Formula & Symmetry & Theory & Result \\
\hline
EuB2O3F2 & P31m & r2SCAN+rVV10 & unit-cell volume (Z = 1) 77.52 Å³ \\
SrSc2TiO6 & P-3m1 & DFT (r2SCAN) & volume of the unit cell (Z = 1) 130.7 Å³; volume per atom 13.07 Å³ \\
monoclinic Sn2MgNa6 & #12 & DFT (r2SCAN) & unit cell volume (18 atoms) 534.8 Å³ \\
monoclinic Ge4Sn2SiC & #6 & DFT (LDA) & unit cell volume 172.0 Å³; number of formula units Z 1; volume per atom 21.50 Å³ \\